Computed values

crystal  space group  system  method  remark  result
ZnTiNb2O8  C2/c  -  DFT (r2SCAN)  -  density 5.35 g/cm³; energy above competing phases 5 meV/atom; cohesive energy 6.29 eV/atom
ScHfNSe₂  R-3m  no spin  r²SCAN+rVV10  -  density 6.89 g/cm³; cohesive energy 6.11 eV/atom
melt-quenched amorphous Al₂₁.₅P₉.₉Si₃.₉O₆₄.₇  -  -  r²SCAN+rVV10  a learned potential made the glass  density 2.668 g/cm³; Young's modulus 89.381 GPa; mean coordination of the cations 4.241; mean bond length 1.702 Å; formation energy -2.934 eV/atom
Co(O₂)F₄  P-1  -  r²SCAN+U+rVV10  -  density 3.22 g/cm³
BaAu₂(AsO₄)₂  P-1  -  DFT (r2SCAN)  -  density 6.41 g/cm³; energy above competing phases 52 meV/atom; cohesive energy 4.18 eV/atom
barium yttrium nickel oxide BaYNiO₄  Pnma  -  r²SCAN+U  -  density 6.33 g/cm³; energy above competing phases 44 meV/atom
melt-quenched amorphous Zr₁₃.₇Hf₁₂.₃Ge₇.₃O₆₆.₇  -  -  r²SCAN+rVV10  a learned potential made the glass  density 6.68 g/cm³
ScAl4Bi4  Pm  -  r²SCAN+rVV10  -  density 7.33 g/cm³; energy above competing phases 67 meV/atom; cohesive energy 3.41 eV/atom; states at Fermi level 0.35 per eV per atom
intermetallic Au₄Be₂Bi  Cmcm  -  DFT (r2SCAN)  -  density 14.00 g/cm³; energy above competing phases 32 meV/atom; cohesive energy 3.44 eV/atom; states at Fermi level 0.28 per eV per atom
intermetallic Ni₂Cu₅Be  P4/mmm  -  DFT (r2SCAN)  -  density 8.70 g/cm³; energy above competing phases 12 meV/atom; cohesive energy 4.18 eV/atom; states at Fermi level 0.36 per eV per atom
niobium tin antimonide NbSnSb  Fmmm  -  DFT (r2SCAN)  -  density 8.34 g/cm³; energy above competing phases 36 meV/atom; cohesive energy 4.28 eV/atom; states at Fermi level 0.31 per eV per atom
Li5Cu12Al12  I-43m  -  DFT (r2SCAN)  -  density 4.75 g/cm³; energy above competing phases 79 meV/atom; cohesive energy 3.55 eV/atom; states at Fermi level 0.35 per eV per atom
melt-quenched amorphous germanium-selenium (39 at.% Ge and 61 at.% Se)  -  -  a learned potential  -  density 4.346 g/cm³; number density 34.213 atoms/nm³; mean coordination 2.778
yttrium scandium tin nitride Y₂Sc₂Sn₂N  I4/mmm  -  DFT (r2SCAN)  -  density 5.532 g/cm³; mean distance to the nearest neighbour 2.562 Å; lattice constant a 4.440 Å; lattice constant c 15.81 Å; mean distance from the Sn site to its 9 nearest neighbours 3.139 Å
CaAs2O6  P-31m  -  r²SCAN+rVV10  -  density 4.64 g/cm³; cohesive energy 4.83 eV/atom
hafnium platinum silicide Hf₄PtSi₅  Pmmm  no spin  DFT (r2SCAN)  -  density 10.73 g/cm³; cohesive energy 6.24 eV/atom; states at Fermi level 0.337 per eV per atom
Li₄Ca₄Si₂S₅  P-3m1  -  DFT (r2SCAN)  -  density 2.26 g/cm³; energy above competing phases 16 meV/atom; cohesive energy 4.25 eV/atom
Ba2LaFe2O6F  P4/nmm  -  r²SCAN+U  -  density 6.23 g/cm³; energy above competing phases 0 meV/atom
amorphous Hf82Sc12Si6 oxynitride with 30% N  -  -  r²SCAN+rVV10  a learned potential made the glass  density 8.82 g/cm³
calcium rhodium germanide Ca₃Rh₄Ge₄  I-43m  -  DFT (r2SCAN)  -  density 6.31 g/cm³; energy above competing phases 20 meV/atom; cohesive energy 4.78 eV/atom; states at Fermi level 0.38 per eV per atom
Na2ScSbS4  P2/m  -  DFT (r2SCAN)  -  density 3.296 g/cm³; mean distance to the nearest neighbour 2.701 Å; lattice constant a 6.762 Å; lattice constant b 3.856 Å; lattice constant c 6.948 Å; β of the conventional cell 108.5 °
mercury cadmium telluride HgCdTe₂  Pbam  -  DFT (r2SCAN)  -  density 6.72 g/cm³; energy above competing phases 23 meV/atom; cohesive energy 1.88 eV/atom
SiTe  R3m  -  HSE06+D3  -  density 5.61 g/cm³; energy above competing phases 242 meV/atom
amorphous Sn15Ge14Te71  -  -  r²SCAN+rVV10  a learned potential made the glass  density 5.70 g/cm³
Sr₈ScAl₃Ru₄O₂₄  Pm-3m  -  DFT (r2SCAN)  -  density 5.71 g/cm³; energy above competing phases 15 meV/atom; cohesive energy 5.70 eV/atom
amorphous W41N33Al13Ir13  -  -  DFT (r2SCAN)  a learned potential made the glass  density 13.4 g/cm³
melt-quenched amorphous Ge₂Te₃  -  -  r²SCAN+rVV10  a learned potential made the glass  density 5.51 g/cm³
LiYbAg₂SbP  P-3m1  2 + 2 superlattice  DFT (r2SCAN)  -  density 7.656 g/cm³; mean distance to the nearest neighbour 2.720 Å; lattice constant a 4.371 Å; lattice constant c 14.38 Å; mean distance from P to its 10 nearest neighbours 2.877 Å; mean distance from Sb to its 10 nearest neighbours 3.039 Å
NbMn3Os  P21  -  DFT (r2SCAN)  -  density 9.25 g/cm³; energy above competing phases 126 meV/atom; cohesive energy 4.86 eV/atom; states at Fermi level 0.63 per eV per atom
yttrium niobium cobalt antimonide YNbCo₂Sb₂  P-4m2  -  DFT (r2SCAN)  -  density 7.94 g/cm³; energy above competing phases 82 meV/atom; cohesive energy 4.75 eV/atom
cobalt aluminum silicide CoAl₄Si  I4/mcm  -  DFT (r2SCAN)  -  density 3.68 g/cm³; energy above competing phases 78 meV/atom; cohesive energy 4.14 eV/atom; states at Fermi level 0.36 per eV per atom
TiWCoPtSi₄  Cm  -  DFT (r2SCAN)  -  density 8.919 g/cm³; mean distance to the nearest neighbour 2.404 Å; lattice constant a 9.968 Å; lattice constant b 6.299 Å; lattice constant c 8.669 Å; β of the conventional cell 125.1 °